Computed values

trigonal BaTaNbS$_{6}$ (P3, No. 143); r2SCAN+rVV10; barium phonon band centre: 67 cm^-1; tantalum phonon band centre: 109 cm^-1; niobium phonon band centre: 171 cm^-1; sulfur phonon band centre: 242 cm^-1
tetragonal Mn$_{2}$Ga$_{5}$ (P4/mbm, No. 127), -1.5% biaxial strain parallel to (001); PBEsol+DMFT; maximum long-time d-shell magnetic moment in the paramagnetic phase: 2.084 Bohr magnetons; largest instantaneous d-shell magnetic moment: 2.699 Bohr magnetons
tetragonal Cd$_{2}$AuGaTe$_{4}$ (I$\bar{4}$, No. 82), temperature: 600, bands: hse06, carriers: holes, doping: 19; strained cells' levels (r2SCAN, without spin-orbit coupling); hole deformation potential: 2.2 eV
orthorhombic MgZnO$_{2}$(1 0 0) surface (Pna2$_{1}$, No. 33), top layer MgZnO$_{2}$, then MgZnO$_{2}$; r2SCAN meta-GGA; energy of occupied surface states above the valence band maximum: 0.43 eV; direction-averaged surface stress (tensile positive): -1.3 N/m
orthorhombic Fr$_{3}$SbTe$_{3}$ (Pnma, No. 62); r2SCAN+D4; heat of formation: -0.90 eV atom⁻¹
monoclinic BaZnSbF$_{7}$ (P2$_{1}$/c, No. 14); r2SCAN meta-GGA; per-atom electron population of the occupied Sb(5p) states: 1.1; mean energy of the filled antimony 5p states measured from the valence band edge: -4.54 eV; per-atom electron population of the occupied F(2p) states: 5.7; mean energy of the filled fluorine 2p states measured from the valence band edge: -3.54 eV
monoclinic aluminum titanate (C2/c, No. 15); r2SCAN meta-GGA; mass density: 4.03 g/cc; energy above the convex hull of competing phases: 56 meV per atom; crystal binding energy relative to isolated atoms: 6.51 eV atom⁻¹; vs expt.: Al2TiO5 (Cmcm): density 3.68 g/cm³ (theoretical full density)
orthorhombic silver aluminum telluride (Pmn2$_{1}$, No. 31); r2SCAN+rVV10 shifted to the HSE06 gap; refractive index along the a axis at 589 nm: 3.07; index of refraction along b at a wavelength of 589 nm: 3.50; refractive index for 589 nm light polarised parallel to the c-axis: 3.50